Calculated properties

We ran DFT (r2SCAN) on ilmenite nickel titanate (remark: not the ground state) and found that its unit cell volume (hexagonal axes, Z = 6) is 300.1 Å³.